When Sn3Pb2Si [P3m1] is calculated with GGA-PBEsol, the formation energy is 0.22 eV per atom.